Calculated properties

Crystal; Symmetry; Theory; Remark; Result
C8H6O4; P-1; r2SCAN+D3(BJ); -; "unit cell volume 332.4 Å³; number of formula units Z 2; volume per atom 9.232 Å³"
AlBa2F7; P42/m; r2SCAN; -; "unit cell volume 337.8 Å³; number of formula units Z 2"
MoIBr3; P2/m; r2SCAN+rVV10; -; conventional cell volume (Z = 2) 332.1 Å³
CaSrS2; I41/amd; r2SCAN; -; "conventional cell volume 406.4 Å³; number of formula units Z 4"
Mo5As2P3; P-6m2; PET-OMat-S (machine-learned potential); -; "volume of the unit cell 151.9 Å³; number of atoms in the cell 10"
LiNaRb2Te2; P-4m2; r2SCAN; -; "unit cell volume 211.6 Å³; number of formula units Z 1; volume per atom 35.27 Å³"
RuRh3Au4; C222; PBEsol; -; "cell volume 242.6 Å³; number of formula units Z 2"
TiBi2MgO6; R3; AM05; -; "conventional cell volume (hexagonal axes) 378.0 Å³; number of atoms in the cell 30"
ZnRh7; Fm-3m; WC; -; cell volume (32 atoms) 436.6 Å³
TiNi2Sn; Fm-3m; r2SCAN+rVV10; -; "unit cell volume 221.1 Å³; number of formula units Z 4; volume per atom 13.82 Å³"
CoMnB2; P21/m; MACE-MPA-0 (machine-learned potential); not the ground state; "unit cell volume (8 atoms) 61.96 Å³; volume per atom 7.745 Å³"
AlGa2N3; P3m1; PBEsol; -; "unit-cell volume 132.8 Å³; number of atoms in the cell 12"